Formula, Space group, Theory, net magnetic moment μ [μB/atom]
Ti3PdZn4 intermetallic, P4/mmm, DFT (r2SCAN), 0.00
YSc2Rh4Al intermetallic, P4/mmm, DFT (r2SCAN), 0.00